Calculated properties

1. SrCuAs (P63/mmc, No. 194), substitutional lanthanum on the strontium site (LaSr): r2SCAN with HSE06 band edges unpaired electron count at charge +1 0.00, unpaired electron count at charge 0 1